| crystal | symmetry | case | theory | remark | result |
|---|---|---|---|---|---|
| rhombohedral SnAlPd₄Mn₂ | R-3m | - | r2SCAN meta-GGA | - | EFG tensor eigenvalue Vzz for Mn 0.66 ×10²¹ V/m²; Mn quadrupolar asymmetry parameter ηQ 0.00; Mn quadrupolar coupling constant CQ (absolute value) 5.28 MHz; highest-frequency Mn NQR line 1.58 MHz; EFG tensor eigenvalue Vzz for Al -0.33 ×10²¹ V/m²; Al quadrupolar asymmetry parameter ηQ 0.00 |
| tetragonal SnBa₄Sb₄ | P4₂/nmc | at 300 K | r²SCAN+rVV10 | - | lattice contribution to the thermal conductivity 1.1 W/m·K; κ_lat without phonon-isotope scattering 1.2 W/m·K; phonon thermal conductivity for a grain size of 100 nm 0.83 W/m·K; lattice thermal diffusivity (D_lat) 1.2 mm²/s; constant-volume heat capacity 0.99 MJ/(m³ K); heat-capacity-weighted anharmonic phonon linewidth as a percentage of frequency 2.2 |
| tetragonal AlGa₂Sb₃ | I-4m2 | (116)-oriented surface, top layer AlGa2Sb3, then AlGa2Sb3 | r²SCAN+rVV10 | - | directionally averaged tensile surface stress 0.5 N/m |
| Al₀.₅₆₂₅Ga₀.₄₃₇₅As₀.₇₅P₀.₂₅/In₀.₁₈₇₅Al₀.₁₂₅Ga₀.₆₈₇₅P, (110) orientation, at the in-plane lattice constant of GaAs | - | - | HSE06 with spin–orbit coupling | - | conduction-band edge of In₀.₁₈₇₅Al₀.₁₂₅Ga₀.₆₈₇₅P above that of Al₀.₅₆₂₅Ga₀.₄₃₇₅As₀.₇₅P₀.₂₅ 0.034 eV; valence-band edge of Al₀.₅₆₂₅Ga₀.₄₃₇₅As₀.₇₅P₀.₂₅ above that of In₀.₁₈₇₅Al₀.₁₂₅Ga₀.₆₈₇₅P 0.055 eV; theoretical band gap Eg of Al₀.₅₆₂₅Ga₀.₄₃₇₅As₀.₇₅P₀.₂₅ 1.964 eV; theoretical band gap Eg of In₀.₁₈₇₅Al₀.₁₂₅Ga₀.₆₈₇₅P 2.052 eV |
| monoclinic Ag₂RbF₇ | C2/c | - | r2SCAN meta-GGA | - | average Bader charge of Rb 0.94 e; average Bader charge of Ag 1.54 e; average Bader charge of F -0.57 e |
| triclinic Cr₃KO₈ | P-1 | neutral vacant Cr site (6-fold site), 36-atom cell, from the pure elements | r2SCAN meta-GGA | doubtful: two programs disagree under PBEsol | E_form 9.15 eV |
| orthorhombic Al₄CO₄ (aluminum tetraoxycarbide) | Cmc2₁ | C antisite on the Al site, site 8b at 0.23 0.34 0.79 | HSE06 hybrid DFT | - | (0/+1) defect level above the top of the valence band 2.93 eV; donor ionization energy (0/+1) 2.25 eV; acceptor ionization energy (−1/0) 3.32 eV; (−1/0) defect level below the bottom of the conduction band 1.86 eV; (−2/−1) defect level above the top of the valence band 4.86 eV; (−2/−1) defect level below the bottom of the conduction band 0.32 eV |
| orthorhombic LiMoO₆As | Pna2₁ | - | HSE06 hybrid DFT | - | theoretical VBM–CBM gap 4.40 eV |
| orthorhombic MoP₂(111)/monoclinic As₂S₃(010) | - | - | r²SCAN+rVV10 | this method failed a lab check: work of separation | interface separation energy 0.76 J m⁻² |
| YInS2 | R3m | - | r2SCAN meta-GGA | signs depend on the cell's orientation | second-order nonlinear coefficient d22 22.0 pm/V; second-order nonlinear coefficient d33 -17.6 pm/V; second-order nonlinear coefficient d31 9.14 pm/V |
| cubic FeCo(110)/cubic KZnF₃(100), fit 2 | - | - | r²SCAN+rVV10 | - | minimum interfacial distance 2.09 Å; interface dipole Δ 0.528 eV |
| orthorhombic AlYSe₃ | Cmc2₁ | - | r²SCAN+rVV10 | - | stiffness coefficient c11 90.4 GPa; stiffness coefficient c12 15.5 GPa; stiffness coefficient c13 21.4 GPa; stiffness coefficient c22 35.1 GPa; stiffness coefficient c23 15.9 GPa; stiffness coefficient c33 76.3 GPa |
| TaI2Cl3 | P-1 | self-trapped hole | r²SCAN+rVV10 | - | self-trapping energy EST 0.36 eV; Et − Ev 1.09 eV; lattice distortion energy 0.73 eV |
| rhombohedral IrCo₃Ag₄O₈ | R-3m | temperature: 300, grain: 50 | Boltzmann equation in PET-MAD, on a structure that the potential relaxed and DFT didn't | - | directionally averaged lattice contribution to the thermal conductivity at room temperature (MLFF + BTE) 24.29 W/m·K; largest principal value of the lattice thermal conductivity tensor at room temperature (machine learning interatomic potential, phonon BTE) 25.69 W/m·K; LTC in the most thermally resistive direction at room temperature from the phonon Boltzmann equation with MLIP force constants 21.51 W/m·K; κph anisotropy ratio (max/min, 300 K, MLFF + BTE) 1.19; isotropic average of κl at room temperature in the absence of isotopic disorder (MLFF-based Boltzmann transport calculation) 24.80 W/m·K; mean relative phonon linewidth at room temperature (BTE, machine-learning potential) 0.56 % |
| monoclinic Tl₃LiNa₂I₆ | C2/m | - | r²SCAN+rVV10 | - | ΔE_hull 24 meV per atom; E_coh per atom 2.69 eV atom⁻¹; mass per unit volume 5.47 g cm⁻³; ΔHf (incl. SOC) -1.007 eV atom⁻¹ |
| monoclinic AgC₂O₂ | P2₁/c | - | r²SCAN and r²SCAN+rVV10 | - | optical permittivity ε_opt 4.25; lattice contribution to the static dielectric constant 5.36; index of refraction (n) 2.06; double refraction 0.354; reflectance R (hν < Eg) 0.120; electronic polarizability αe 7.32 Å³ per formula unit |
| monoclinic NbGaO₃ | P2₁ | no spin | r2SCAN meta-GGA | - | ΔHf -2.36 eV atom⁻¹ |
| monoclinic SnFe₂Br₈ | C2/m | - | r²SCAN+U+rVV10 | - | Fe-site μ_spin magnitude (incl. SOC) 3.84 μB; Br-site μ_spin magnitude (incl. SOC) 0.13 μB |
| SnH5C2PO3 | Cc | holes | HSE06 with spin–orbit coupling | - | thermopower at room temperature for a doping level of 1e+18 cm⁻³ 748 uV/K; thermopower at room temperature for a doping level of 1e+19 cm⁻³ 550 uV/K; thermopower at room temperature for a doping level of 1e+20 cm⁻³ 352 uV/K; thermopower at room temperature for a doping level of 1e+21 cm⁻³ 160 uV/K |
| Ru/diamond(001) | - | - | r²SCAN with HSE06 band edges | this method failed its lab check | n-type Schottky barrier 4.36 eV; p-type Schottky barrier 0.94 eV |
| Na2CaPuCl8 | P2/m | - | r²SCAN+rVV10 | - | ΔE_hull 39 meV per atom; E_coh per atom 3.83 eV atom⁻¹; mass per unit volume 3.12 g cm⁻³; ΔHf (incl. SOC) -2.283 eV atom⁻¹ |
| monoclinic V₂K₄O₅Se₂ | C2/m | - | r2SCAN meta-GGA | - | minimum V–O interatomic distance 1.66 Å; minimum V–Se interatomic distance 2.30 Å; minimum K–O interatomic distance 2.69 Å |
| trigonal RhTlKF₆ | P312 | - | HSE06 hybrid DFT | - | theoretical VBM–CBM gap 0.85 eV |
| hexagonal Ag₂FeZr₆ | P-62m | - | r2SCAN meta-GGA | - | plasma frequency 2.30 eV; rms electron group velocity at EF 2.14 ×10⁵ m/s; ρ0λ product 22.4 ×10⁻¹⁶ Ω m²; lowest Drude plasma frequency 1.76 eV; maximum plasma frequency 3.11 eV; resistivity–mean free path product along the best axis 13.2 ×10⁻¹⁶ Ω m² |